{"compound": "AlIn2ScN4", "space_group": "Cmmm, No. 65", "method": "MACE-MPA-0 (machine-learned potential)", "minimum optical phonon frequency ω_min at the Γ point (imaginary modes negative) [1/cm]": -61.44}
{"compound": "LaCoGe", "space_group": "I41md", "method": "r2SCAN", "modulus of rigidity (G) [GPa]": 38, "Young's modulus of elasticity [GPa]": 97}
{"compound": "MoN/GaN(10-10)", "method": "r2SCAN with HSE06 band edges", "remark": "this method failed its lab check", "n-SBH [eV]": 0.98, "p-SBH [eV]": 2.17}
{"compound": "ZnCuCd2O4", "space_group": "P-42m, No. 111", "method": "PBEsol", "D_calc [g cm⁻³]": 6.582, "average nearest-neighbour interatomic distance [Å]": 2.022, "unit-cell parameter a [Å]": 5.114, "c [Å]": 4.029, "mean Cd–neighbor distance (4 nearest neighbors) [Å]": 2.189, "mean Cu–neighbor distance (4 nearest neighbors) [Å]": 1.966}
{"compound": "YCo6P4", "space_group": "P-6m2", "method": "r2SCAN", "first-neighbor distance r(Co–P) [Å]": 2.22, "first-neighbor distance r(Y–P) [Å]": 2.77}
{"compound": "InScAg2Te4", "space_group": "I-42m, No. 121", "system": "temperature: 300, bands: hse06, carriers: holes, doping: 19", "method": "strained cells' stresses (r2SCAN+rVV10)", "longitudinal elastic modulus (AMSET input) [GPa]": 56}
{"compound": "SnTl4S3", "space_group": "P4/ncc, No. 130", "method": "r2SCAN+rVV10", "me* [m_e]": 0.22}
{"compound": "YPd6Si", "space_group": "P4/mmm", "method": "MACE-MPA-0 (machine-learned potential)", "atomic volume [Å^3/atom]": 16.2}
{"compound": "CaWO4(001) (scheelite type)/Ni(111) interface", "method": "r2SCAN+rVV10", "remark": "this method failed a lab check: a work of adhesion's change between two substrates", "separation work [J m-2]": 0.86, "work of adhesion (capped at twice the metal surface energy) [J m-2]": 0.86, "Young contact angle θY [degrees]": 131}
{"compound": "Cr4NiZnSe8", "space_group": "F-43m, No. 216", "method": "r2SCAN", "D_calc [g cm⁻³]": 5.58}
{"compound": "Pr3Os", "space_group": "Pnma", "method": "r2SCAN", "density of states at the Fermi level with spin-orbit coupling [per eV per atom]": 0.92}
{"compound": "Rb2CuV2O4(PO4)2", "space_group": "P21/c", "method": "r2SCAN", "ratio of bulk to shear moduli (K/G)": 1.68, "longitudinal sound velocity [km s⁻¹]": 4.49, "transverse wave speed cT [km s⁻¹]": 2.58, "Debye sound velocity vD [km s⁻¹]": 2.87, "ΘD [K]": 353, "minimum lattice thermal conductivity [W/mK]": 0.92}
{"compound": "SnPt2Ti2Si", "space_group": "Pm, No. 6", "system": "C substitutional on Si (C_Si), on the 1a site, fractional coordinates 0.25, 0, 0.24", "method": "DD-RSH-CAM", "remark": "further charges may be stable", "(0/−1) charge transition level above the VBM [eV]": 0.63, "(0/−1) charge transition level below the CBM [eV]": 0.59, "(−1/−2) charge transition level above the VBM [eV]": 0.66, "(−1/−2) charge transition level below the CBM [eV]": 0.56, "(−2/−3) charge transition level above the VBM [eV]": 0.95, "(−2/−3) charge transition level below the CBM [eV]": 0.27}
{"compound": "RhZr2Y", "space_group": "P4mm, No. 99", "method": "r2SCAN", "mean Bader atomic volume of yttrium [Å3]": 17.7, "mean Bader atomic volume of zirconium [Å3]": 22.7, "mean Bader atomic volume of rhodium [Å3]": 25.8}
{"compound": "CdMgTe2", "space_group": "P3m1, No. 156", "method": "r2SCAN+rVV10 and r2SCAN", "frequency of the most intense IR-active phonon [1/cm]": 221, "band strength A of the most intense IR absorption [km/mol]": 572, "total integrated IR intensity [km/mol]": 1277, "max. polar LO freq. [1/cm]": 260}
{"compound": "C5H6NO7V3", "space_group": "P2_1, No. 4", "method": "r2SCAN+rVV10", "elastic tensor component C44 [GPa]": 13.2, "elastic tensor component C55 [GPa]": 6.4, "elastic tensor component C66 [GPa]": 21.5, "elastic tensor component C15 [GPa]": -5.7, "elastic tensor component C25 [GPa]": -6.2, "elastic tensor component C35 [GPa]": -7.9}
{"compound": "AuSr2AsO6", "space_group": "C2/m, No. 12", "system": "+1.5% biaxial strain in (010), no Poisson relaxation", "method": "LMBJ", "theoretical electronic band gap [eV]": 2.56}
{"compound": "ordered Ba0.5Ca0.5Te", "space_group": "R-3m, No. 166", "method": "r2SCAN", "atomic volume [Å^3/atom]": 38.0}
{"compound": "AuBrF6", "space_group": "P2_1, No. 4", "method": "r2SCAN+rVV10", "elastic tensor component C46 [GPa]": 3.1}
{"compound": "CuPO3", "space_group": "R-3, No. 148", "system": "free carriers (electrons)", "method": "HSE06 + spin-orbit coupling", "S at carrier concentration 1e+18 cm⁻³ and T = 300 K [μV/K]": -475, "S at carrier concentration 1e+19 cm⁻³ and T = 300 K [μV/K]": -280, "S at carrier concentration 1e+20 cm⁻³ and T = 300 K [μV/K]": -110, "S at carrier concentration 1e+21 cm⁻³ and T = 300 K [μV/K]": -24}
{"compound": "SnVS2Se2", "space_group": "Pm, No. 6", "system": "(100) plane strained biaxially by +1.5%", "method": "r2SCAN+rVV10", "net spin moment [μ_B/atom]": 0.14}
{"compound": "Zr3AlC", "space_group": "Pm-3m", "method": "r2SCAN", "formation energy per atom [eV atom⁻¹]": -0.60}
{"compound": "Ag4K2S3", "space_group": "C2/m, No. 12", "method": "r2SCAN", "first-neighbor distance r(Ag–S) [Å]": 2.48, "first-neighbor distance r(K–S) [Å]": 3.13}
{"compound": "Mg2Si2As3P", "space_group": "C2, No. 5", "system": "Mg vacancy (V_Mg), at the chemical potential limit most favorable to the defect", "method": "r2SCAN with HSE06 band edges", "E_form at the VBM (q = +2) [eV]": 2.21, "E_form at the VBM (q = 0) [eV]": 2.61, "E_form at the VBM (q = -1) [eV]": 3.13, "E_form at the VBM (q = -2) [eV]": 3.78}